Calculated properties

We ran DFT (r2SCAN) on Mg₄Zn₃HgF₈ (R-3m) and found that its density of states within about 0.4 eV of the Fermi level is 0.123 states/eV per atom.